First-principles data

[PET-MAD-S 1.6 (machine-learned potential)] In3PAs2 (Imm2) (remark: without LO-TO splitting): top zone-centre optical mode = 304 cm-1
[r2SCAN+rVV10] C8H11FeO5 (P2_1/m) (remark: without LO-TO splitting): top zone-centre optical mode = 3776 cm-1
[PBEsol] NbLi3O4 (I4/mmm), +0.75% biaxial strain in the (110) plane (remark: without LO-TO splitting): top zone-centre optical mode = 681 cm-1
[rVV10] Ta2Te (P4/nmm) (remark: without LO-TO splitting): top zone-centre optical mode = 176 cm-1
[PBEsol] W3Sn (Pm-3n) (remark: without LO-TO splitting): top zone-centre optical mode = 221 cm-1
[r2SCAN] Sn2Se3S (Fmm2) (remark: without LO-TO splitting): top zone-centre optical mode = 359 cm-1
[EAM (force field)] PdPtZr6 (Pm-3) (remark: without LO-TO splitting): top zone-centre optical mode = 292 cm-1
[r2SCAN] Ca2AlF7 (Pnma) (remark: without LO-TO splitting): top zone-centre optical mode = 681 cm-1